Simulation summary

Within PBEsol, Y$_{5}$HfP$_{6}$ (010) (space group #12) (17.6 Å thin film) is found to have a surface energy of 1.6 J m-2. Within r²SCAN+rVV10, YGe(001) grown on BP(110) is found to have a minimum interfacial distance of 2.18 Å and a dipole potential step across the interface of -2.32 eV. Within r²SCAN with HSE06 band edges, F on O's site in PKU-5 (Al4B6O15) (site 9b at 0.17 0.8 0.9) is found to have a ZPL (h⁺ capture at q = -1) of 4.67 eV, a Franck–Condon relaxation energy on hole trapping by the -1 charge state of 2.36 eV, an average phonon energy ⟨ħω⟩ for hole trapping at a defect of charge -1 of 89 meV, a lower-bound estimate of the Huang–Rhys parameter S for hole trapping in charge state -1 of 26.7, a classical barrier for nonradiative hole capture in charge state -1 of 0.56 eV and a vertical emission energy for radiative hole capture by the -1 state of 2.30 eV. A K-for-Ba substitution (KBa) in Ba$_{2}$CaC$_{6}$O$_{6}$N$_{6}$ (space group #148) was studied in r²SCAN with HSE06 band edges (remark: further charges may be stable), where its no-phonon line energy for electron trapping by the defect in charge state 0 equals 4.61 eV, its d$_{FC}$ (electron capture, initial charge state 0) equals 1.19 eV, its ⟨ħω⟩ (e⁻ capture, initial q = 0) equals 109 meV, its classical ΔE$_{b}$ for nonradiative electron capture at charge 0 equals 2.45 eV, its peak photon energy emitted if electron capture by the 0 charge state is radiative equals 3.42 eV and its emission bandwidth at 300 K for electron capture by a center of charge 0 equals 0.86 eV. Within r2SCAN, Ti8ON4 (space group P-4m2) is found to have an electrical resistivity along the a axis at 300 K of 90 μΩ·cm and a c-axis resistivity at 300 K of 77 μΩ·cm. Within r²SCAN+rVV10, RbTl$_{2}$Bi (space group #225) is found to have a density ρ of 8.72 g/cm³, a formation energy ΔE$_{cp}$ relative to the most competing phases of 46 meV/atom and a cohesive energy E$_{c}$ of 2.25 eV per atom. The (101) surface of Th2Au (space group I4/mcm) (ending in Th over Au) was studied in r2SCAN, where its surface energy equals 1.2 J m-2. C6H4Cu2N4S2 (space group P21/c) was studied in r²SCAN+rVV10, where its electron band mass equals 5.10 m_0. Hf3TaMn4 (space group P4/mmm) was studied in r2SCAN, where its net spin moment with SOC equals 5.24 μB per formula unit. Within r²SCAN+rVV10, MgC$_{20}$N$_{2}$F$_{28}$ (space group #2) is found to have an electron band mass of 1.20 m_0. CaLa$_{2}$Cd$_{3}$ (space group #123) was studied in r²SCAN+SOC, where its N(E) within ~0.2 eV of E$_{F}$ equals 0.907 states/eV per atom. Within r2SCAN, ZrTa$_{2}$Fe$_{3}$ (space group #123) is found to have a minimum Ta–Fe interatomic distance of 2.59 Å and a minimum Zr–Fe interatomic distance of 2.82 Å. Tl$_{2}$PbMo$_{2}$O$_{8}$ (space group #166) was studied in r2SCAN, where its energy above the convex hull equals 25 meV/atom, its cohesive energy E$_{c}$ equals 4.94 eV per atom, its density ρ equals 6.81 g/cm³ and its formation energy with SOC equals -1.730 eV per atom. TaCr$_{2}$Si$_{6}$ (space group #21) was studied in r2SCAN, where its modulus of rigidity equals 158 GPa, its Young modulus equals 370 GPa, its Poisson ratio equals 0.17, its density ρ equals 6.59 g/cm³, its bulk modulus B equals 188 GPa and its universal anisotropy index A^U equals 0.02. Within r2SCAN, TbPtSb (space group #216) is found to have a highest polar LO phonon frequency of 155 cm^-1. Within r2SCAN, the (111) surface plane of V$_{2}$O$_{5}$ (vanadium pentoxide) (space group #135) (remark: on (111), nearest to O) is found to have an E$_{a}$(CH$_{4}$(g) dissociative adsorption, r2SCAN) of 2.2 eV, a kinetic barrier to dissociation of surface-bound CH$_{4}$ with the r2SCAN meta-GGA of 2.28 eV and a transition-state energy E$_{TS}$ for dissociative adsorption of CH$_{4}$ (r²SCAN) of 2.20 eV.